Computed values

| Crystal | Symmetry | Case | Theory | Remark | Result |
|---|---|---|---|---|---|
| HfMgBi2O6 | P21/c, no. 14 | - | r²SCAN | - | hole effective mass at 4° from the normal to the ab plane 1.1 mₑ; m_h* along b 3.1 mₑ; m_h at 4° to [100] 4.4 mₑ |
| GaAsO4 | Cmmm | - | harmonic phonons in HSE06 (as a correction to r2SCAN's) | - | lowest ω_opt(Γ) from HSE06 (< 0 if imaginary) 151 1/cm; maximum HSE06 phonon frequency at Γ (no NAC) 851 1/cm; lowest HSE06 vibrational wavenumber among modes doubling the primitive unit cell (imaginary modes listed as negative) 97 1/cm; HSE06 most negative phonon frequency (0 if no imaginary modes) 0 1/cm; highest HSE06 phonon frequency 888 1/cm; average vibrational frequency calculated with the HSE06 hybrid functional 445 1/cm |
| Mg3RhO6 | Ia-3 | - | r²SCAN | - | shear modulus G 74 GPa; Young's modulus of elasticity 190 GPa |
| Mg2Mo3O8 | P63mc | - | GW (G0W0@r2SCAN) | - | computed VBM–CBM gap 3.1 eV |
| Al3Ga3As4Sb2 | P3m1, no. 156 | - | r²SCAN | - | cell parameter a 4.132 Å; c-axis length 20.29 Å; density ρ 4.613 g/cc; average nearest-neighbour interatomic distance 2.490 Å |
| CsMoO(P2O7) | P21/c | - | r2SCAN+U shifted to the HSE06 gap | - | direct optical absorption onset E_onset at 1 μm⁻¹ 3.26 eV; computed energy difference ΔE (absorption onset minus band gap) 0.02 eV; direct optical absorption onset E_onset at 10 μm⁻¹ 4.91 eV; linear absorption coefficient (direct transitions, 589 nm) 0.00 per μm; ideal PCE at 0.5 μm absorber thickness (direct transitions only) 1.3 % |
| AlAu6Y | C2/m, no. 12 | - | r²SCAN | - | absorption cross section per unit volume of a small sphere in water from 400 to 700 nm 21 μm²/μm³; absorption cross section per unit volume of a small sphere in water from 700 to 1350 nm 3.4 μm²/μm³ |
| IrSr2O5 | Pnma, no. 62 | - | r²SCAN | - | VB1–VB2 splitting in the spin channel of the VBM 0.00 eV |
| NiSc4B14 | P4/mnc, no. 128 | - | r²SCAN | - | optical dielectric constant (real part, 633 nm) 1.5; imaginary relative permittivity (2nk) at 633 nm 15 |
| ordered Mg0.75Hg0.25Te | P-43m, no. 215 | mercury-site indium, 1 in 4 | Hartree-Fock | doubtful | computed widest band gap in the vicinity of the Fermi level 4.290 eV; computed occupied-unoccupied gap 4.290 eV |
| MnTi2Hf | Immm, no. 71 | - | r²SCAN | - | average interband ε₂ between 800 and 2500 nm 30 |
| AcMg3P3 | R-3 | - | r2SCAN+rVV10 | - | effective hole mass parallel to the ab plane 1.4 mₑ; hole effective mass along c 0.37 mₑ |
| Sn2Ca2SrBa | Pmn21, no. 31 | - | LDA | - | cell volume per atom 34 Å³/atom |
| ordered InSe0.5S0.5 | Pmn21, no. 31 | 2D slab, 2 layers | MACE-MPA-0+D3(BJ) (machine-learned potential) | - | cleaving energy 0.3 J m⁻² |
| Cd3SbI3 | Pm-3m, no. 221 | - | SCAN | - | cell volume per atom 32 Å³/atom |
| Zn3As2O8 | P-1, no. 2 | - | HSE06 | - | lowest zone-center optical phonon frequency (negative if imaginary) 40.83 1/cm |
| NdTm3S6 | P21/m | - | r²SCAN | - | neodymium phonon band centre 112 1/cm; thulium phonon band centre 106 1/cm; sulfur phonon band centre 240 1/cm |
| Eu6SeO12 | R-3 | 151Eu Mössbauer spectrum | r²SCAN | - | europium isomer shift referenced to EuF3 1.0 mm/s |
| Sn2AuAg2 | P-1, no. 2 | - | r²SCAN | - | hyperbolic bandwidth 0.00 eV; average interband ε₂ between 800 and 2500 nm 44 |
| rocksalt caesium iodide | - | hole transport | HSE06 with spin–orbit coupling | - | Seebeck coefficient α for a doping density of 1e+18/cm³ at 600 K 771 μV/K; Seebeck coefficient α for a doping density of 1e+19/cm³ at 600 K 572 μV/K; Seebeck coefficient α for a doping density of 1e+20/cm³ at 600 K 375 μV/K; Seebeck coefficient α for a doping density of 1e+21/cm³ at 600 K 185 μV/K |
| Ag10Si4O13 | P-1, no. 2 | silicon-site boron, site 2i at 0.22 0.58 0.75 | r2SCAN with HSE06 band edges | further charges may be stable | E(0/-) - E_VBM 0.77 eV; E_CBM - E(0/-) 0.86 eV |
| Co3Fe2Th | Cmmm, no. 65 | - | r²SCAN | - | computed VBM–CBM gap 0.0 eV |
| gallium(III) arsenide (GaAs) | - | gallium-site tin adjacent to arsenic-site selenium | r²SCAN | - | metastable E(2+/+) - E_VBM 0.81 eV; metastable E(+/0) - E_VBM 0.83 eV |
| Ru2LaBaO6 | P4/mmm, no. 123 | - | PBEsol+SOC | - | magnetic moment 0.2 μ_B/atom |
| Y3IrO7 | P21/m | - | r²SCAN | - | nearest-neighbour Ir–O distance 1.91 Å; nearest-neighbour Y–O distance 2.19 Å |
| Mn2CaCsBr8 | P-3, no. 147 | - | r2SCAN+U+rVV10 | - | unsigned quadrupole coupling constant (QCC) of Ca 0.458 MHz; highest NQR transition frequency for Ca 0.098 MHz; principal EFG component V_zz at the Mn site -0.46 ×10²¹ V/m²; η_Q(Mn) 0.00; unsigned quadrupole coupling constant (QCC) of Mn 3.65 MHz; highest NQR transition frequency for Mn 1.10 MHz |
| RbCrP2Se2S5 | C2 | - | r2SCAN+rVV10 | - | formation energy relative to the convex hull 0.0 meV atom⁻¹; cohesive energy 3.62 eV/atom; density ρ 3.19 g/cc |
| Ni3Fe4 | I4/mmm, no. 139 | - | r²SCAN | - | computed VBM–CBM gap 0.0 eV |
| SiTe2O8 | P2, no. 3 | - | HSE06 | - | heat of formation -1.4 eV/atom |
| lutetium disilicate (Lu2Si2O7) | P43212, no. 96 | - | r²SCAN | - | maximum electro-optic figure of merit n³r/ε (ε along the field) 0.02 pm/V |
| amorphous Ge36As33Se31 | - | - | r2SCAN with HSE06's shift | a learned potential made the glass | n at 1550 nm 3.917 |
| monoclinic Pt3Si(10-1) with a trigonal SiTe2(01-11) overlayer | - | - | r2SCAN+rVV10 | - | work of separation 1.66 J m⁻²; shortest interfacial contact distance 2.30 Å; contact potential across the interface -0.50 eV |